First-principles data

Ga₂SeTe₂ (Imm2) by HSE06+D3 → unit cell volume (10 atoms) 279.1 Å³, volume per atom 27.91 Å³
Hf₂PtW (Cmmm) by r²SCAN → unit cell volume 144.8 Å³, number of atoms in the cell 8
O₁₁Ti₄W (C2) by HSE → unit cell volume (32 atoms) 402.9 Å³, volume per atom 12.59 Å³
AlMoNbRh (P4mm) by PET-OMat-S (machine-learned potential) → unit cell volume (4 atoms) 62.75 Å³
AsF (P1̄) by r2SCAN+rVV10 → unit cell volume (48 atoms) 910.6 Å³
CNb₂ (P3̄m1) by r²SCAN → unit cell volume (Z = 1) 42.39 Å³
CdO₃Ti (Pna2₁) by r2SCAN+rVV10 → unit cell volume 219.7 Å³, number of formula units Z 4
AuGeSb (P2₁3) by GGA-PBEsol → unit cell volume 261.7 Å³, number of atoms in the cell 12
NaCl-type SeYb by PBE+SOC → unit cell volume 197.6 Å³, number of formula units Z 4, volume per atom 24.70 Å³
AgNaSiTe₄Zn (I4̄) by HSE → unit cell volume (16 atoms) 506.7 Å³
FeHfIrTl (F4̄3m) by revTPSS → unit cell volume 257.2 Å³, number of formula units Z 4
HfLuNO₂ (Imma) by MACE-MPA-0 (machine-learned potential) → unit cell volume 255.8 Å³, number of atoms in the cell 20